Calculations on Nb5Ru (space group P4/mmm) with DFT-PBEsol yield a lowest optical phonon frequency at Γ (imaginary shown as negative) of 79.40 cm-1, a phonon-induced electrical resistivity parallel to the basal plane at 300 K of 9.643 micro-ohm cm, a ρ_ph(300 K) along c of 17.83 micro-ohm cm, an electron-phonon mass enhancement parameter λ of 0.451 and an electronic mean free path at T = 300 K of 7.726 nm.
With DFT (r2SCAN), we obtain for SrRhIrP2 (space group I-4m2, tetragonal) a ρλ product along the least favorable axis of 15.9 ×10⁻¹⁶ Ω m².
Calculations on Mg6Rh (space group Cmcm, orthorhombic) with DFT (r2SCAN) yield an imaginary dielectric function ε_2 (interband only) at 0.5 eV of 105, an imaginary dielectric function ε_2 (interband only) at 0.75 eV of 51, an imaginary dielectric function ε_2 (interband only) at 1 eV of 41, an imaginary dielectric function ε_2 (interband only) at 1.25 eV of 29, an imaginary dielectric function ε_2 (interband only) at 1.5 eV of 20 and an imaginary dielectric function ε_2 (interband only) at 2 eV of 15.
With r2SCAN+rVV10, we obtain for NaLiPbBr4 (space group Imma, orthorhombic) an electron effective mass m_n* (density of states) of 1.3 m0, an effective density of states for electrons at T = 300 K of 3.9e+19 cm^-3, an energy separation to the next conduction band of 0.05 eV, a hole effective mass m_h* of 1.2 m0, a DOS effective mass m*_DOS (holes) of 1.4 m0 and an effective density of states in the valence band at 300 K of 4.3e+19 cm^-3.
Calculations on Ni2In-type strontium fluoride with DFT (LDA) yield a calculated band gap E_g of 6.28 eV.
With DFT (r2SCAN), we obtain for DyTmO2(OH)2 (space group Pm) a volume of 10.7 Å3/atom.
Calculations on pyrite-type platinum pernitride (+1.6% equibiaxial strain in (001)) with hybrid DFT (HSE06) yield a density of 13.17 g cm⁻³, a mean distance to the closest neighbouring atom of 1.634 Å, a shortest Pt–neighbor distance in the first coordination shell of 2.066 Å, a longest center-to-vertex distance in the Pt coordination polyhedron of 2.098 Å and an out-of-plane strain ε_⊥ for the (001) orientation of -0.358 %.
With DFT (r2SCAN), we obtain for Pd7ZnSb2 (space group I4/mmm, tetragonal) a DOS(E_F) of 0.34 per eV per atom.
Calculations on Sc3B (space group R-3m, rhombohedral) with PET-OMat-S (machine-learned potential) yield an E_form of 0.03 eV/atom.
With DFT (r2SCAN), we obtain for CsBiTe2 (space group R-3m, rhombohedral) a lowest optical phonon frequency at Γ (imaginary shown as negative) of 40.63 cm-1.
With HISS, we obtain for HfTi2Fe3Ir3Ga3 (space group Imm2, orthorhombic) a calculated band gap E_g of 1.79 eV.
With r2SCAN+D3(BJ), we obtain for a two-dimensional structure of ZrVSe4 (space group P2/m, monoclinic) (layer count 2) a DOS near E_F (about ±0.2 eV) of 0.300 states/eV per atom, a spin polarization P close to the Fermi level of 66.66 % and a maximum atom-resolved spin moment of 1.430 μ_B.
Calculations on magnesium-site lithium (LiMg) in β-magnesium sulfate (in the growth regime where the defect forms most readily) with r2SCAN with HSE06 band edges (remark: further charges may be stable) yield a defect formation energy at mid-gap of -0.91 eV.
Calculations on CoRh2 (space group Cm, monoclinic) with DFT (r2SCAN) yield a volume of 13.0 Å3/atom.
Calculations on Pd3Zn2 (space group P4/mmm, tetragonal) with DFT (r2SCAN) yield a number of 4d electrons per palladium atom in filled states of 9.5, a mean energy of the filled palladium 4d states measured from the Fermi level of -2.94 eV, a number of 3d electrons per zinc atom in filled states of 10 and a mean energy of the filled zinc 3d states measured from the Fermi level of -7.40 eV.
With r2SCAN+rVV10, we obtain for Pa2IBr8 (space group C2/m, monoclinic) an effective density of states in the valence band at 300 K of 8.1e+20 cm^-3, an energy separation to the next valence band of the same spin of 1.76 eV and an energy distance to the opposite-spin VBM of 1.80 eV.
With r2SCAN+rVV10, we obtain for Ba5CrN5 (space group C2/m, monoclinic) (at a temperature of 300 K) a phononic part of the thermal conductivity for heat flow along the crystallographic a axis of 3.6 W/mK, a lattice thermal conductivity along the b axis of 3.3 W/mK and a κ_L,c of 1.4 W/mK.
Calculations on BaSr3Ge2As4 (space group P2_1, monoclinic) with hybrid DFT (HSE06) yield a 50th-percentile optical transition energy of 3.708 eV.
With r2SCAN+rVV10, we obtain for a neutral missing platinum atom (VPt) (site 3 of 5) in MnPt14Pd (space group P4/mmm, tetragonal) (32-atom cell, μ_i = μ_i(pure element)) an energy of formation of 1.35 eV.
With DFT (r2SCAN), we obtain for Y2RhAuAl4 (space group Amm2, orthorhombic) an ε′(633 nm) of -2.1 and an ε″(633 nm) of 22.
Calculations on 4H-zinc sulphide (space group P6_3mc, hexagonal) (+1% equibiaxial strain in (11-20)) with hybrid DFT (HSE06) (remark: doubtful: the reference from which the result counts may be unsound) yield an out-of-plane strain ε_⊥ for the (11-20) orientation of -0.445 %.
Calculations on Mn2Hf3MoN3 (space group Cmme) (double counting: following, bands: pbesol, kelvin: 600) with PBEsol+DMFT at 600 K yield a smaller of the magnetic-ion shares of the valence and conduction band edge states in DMFT, taken as 0 when no gap exists or a wide band sets it of 0.00 %.
With r2SCAN+rVV10, we obtain for amorphous Te51Se26Si23 (remark: a learned potential made the glass) a relative permittivity ε_r (static) of 13.0.
With BLYP, we obtain for hexagonal diiron phosphide an effective isotropic shear modulus μ of 75.0 GPa, an E (polycrystalline average) of 198 GPa, a polycrystalline Poisson's ratio ν of 0.321, a c11 of 288 GPa, a c12 of 130 GPa and a c13 of 140 GPa.
Calculations on Ba3Pd2Sn4 (space group C2/m, monoclinic) with DFT (r2SCAN) yield a bulk modulus B_0 of 42 GPa.
With DFT (r2SCAN), we obtain for MgPt2Zn (space group P4/mmm, tetragonal) an elastic constant C11 of 244 GPa, an elastic constant C12 of 129 GPa, an elastic constant C13 of 138 GPa, an elastic constant C33 of 200 GPa, an elastic constant C44 of 84.2 GPa and an elastic constant C66 of 107 GPa.
With DFT (r2SCAN), we obtain for Ti3Mn5P4 (space group Pm, monoclinic) a distance between the nearest manganese and phosphorus atoms of 2.31 Å and a distance between the nearest titanium and phosphorus atoms of 2.53 Å.
Calculations on PbPd2O4 (space group I4_1/a, tetragonal) with DFT (r2SCAN) (remark: metallic, and in good metals electrons carry most of the heat) yield a K/G of 2.42, a longitudinal sound velocity of 4.58 km s⁻¹, a transverse speed of sound of 2.36 km s⁻¹, an average speed of sound of 2.65 km s⁻¹, a Debye temperature θ_D of 342 K and a κ_L,min of 0.98 W/mK.
With DFT (r2SCAN), we obtain for La2MnN3 (space group P1, triclinic) a DOS(E_F) of 0.12 per eV per atom.
Calculations on Sc6Ru5Au (space group Immm, orthorhombic) with DFT (r2SCAN) yield an average atomic basin volume of scandium from Bader analysis of 10.1 Å3, an average atomic basin volume of ruthenium from Bader analysis of 22.9 Å3 and an average atomic basin volume of gold from Bader analysis of 25.0 Å3.
With r2SCAN+rVV10, we obtain for amorphous Si oxynitride with 18% N (remark: a learned potential made the glass) a density of 2.42 g cm⁻³.
With r2SCAN+D3(BJ), we obtain for Sc3PdGa5 (space group P-62m) a DOS near E_F (about ±0.2 eV) of 0.243 states/eV per atom.